Computed values

- W$_{2}$CuLi$_{2}$O$_{8}$ (P-1, no. 2): r²SCAN cohesive energy with spin-orbit coupling 5.59 eV/atom
- Mg2HfS4 (P4122): r²SCAN cohesive energy with spin-orbit coupling 4.74 eV/atom
- CaTa2O6 (Pnma): r²SCAN cohesive energy with spin-orbit coupling 7.08 eV/atom
- W$_{2}$YLiO$_{8}$ (P2/c, no. 13): r²SCAN cohesive energy with spin-orbit coupling 6.37 eV/atom
- Ca2YTaN4 (P2/m): r²SCAN cohesive energy with spin-orbit coupling 5.90 eV/atom
- LiHfCO$_{7}$P (Pmn2$_{1}$, no. 31): r²SCAN cohesive energy with spin-orbit coupling 6.03 eV/atom
- WBe$_{4}$O$_{7}$ (F-43m, no. 216): r²SCAN cohesive energy with spin-orbit coupling 6.27 eV/atom